At the GGA-PBEsol level, Pd2Al (I4/mmm) shows a density of states within about 0.2 eV of the Fermi level of 0.323 states/eV per atom, a Drude plasma energy (mean over directions) of 6.798 eV, a Drude plasma energy (in the basal plane) of 6.623 eV, a Drude plasma energy (along c) of 7.134 eV, a resistivity times mean free path, ρλ (mean over directions) of 9.970 10⁻¹⁶ Ω m² and a resistivity times mean free path, ρλ (in the basal plane) of 10.13 10⁻¹⁶ Ω m².

At the r2SCAN+rVV10 level, strontium phosphide (Sr3P) (Pnma, #62) shows a states at the Fermi level per eV per atom of its element (Sr 4d) of 0.13 and a states at the Fermi level per eV per atom of its element (P 3p) of 0.031.

At the AFQMC on cohesion (against r2SCAN) level, SrH(OH) (P4/nmm) shows a correction by AFQMC to the cohesive energy of -0.03 eV per atom.

At the r2SCAN+rVV10 level, BaMoO4(001) on a Cu3VS4(100) substrate, fit 2 shows a shortest distance across of 2.00 Å.

At the r2SCAN shifted to the HSE06 gap level, potassium scandium sulfide (KScS2) (R-3m, #166) shows a refractive index at long wavelengths of 2.24, an electronic permittivity of 5.01, a refractive index at 589 nm of 2.36, a birefringence at long wavelengths of 0.141, a birefringence at 589 nm of 0.186 and a Abbe number of 13.

According to r²SCAN, europium iridium germanide (EuIr3Ge7) (R-3c, #167) has a states at the Fermi level of 0.33 per eV per atom.

According to r²SCAN, calcium lanthanum nickel phosphide (CaLaNi2P2) (P-3m1, #164) has a wavelength (dip in reflectance) of 470 nm and a reflectance (dip in reflectance) of 29 %.

Experiment gives Ti2S (Pnnm) a band gap of 0 eV (metallic, no gap). According to HSE, titanium sulfide (Ti2S) (P6_3/mmc, #194) has a calculated band gap of 0.00 eV.

At the r²SCAN level, intermetallic Ca6MgZn5 (Cmmm, #65) shows a unscreened plasma energy of free electrons of 5.09 eV, a least unscreened plasma energy over polarisations of 4.79 eV, a lowest plasmon of 9.43 eV, a plasmonic quality −ε1/ε2 at 633 nm of 0.29, a sunlight absorbed by an opaque piece of 31 % and a daylight through a 10 nm film of 36 %.

According to r²SCAN, intermetallic FeAgAl2 (P4/mmm, #123) has a bulk modulus of 120 GPa.

At the r2SCAN + SOC level, SnOF2 (Pca2_1, #29) shows a valence spin splitting of 0.00 meV and a conduction spin splitting of 0.00 meV.

At the r²SCAN level, potassium actinium rhodium oxide (K2AcRhO5) (Immm, #71) shows an energy of formation of -1.90 eV/atom.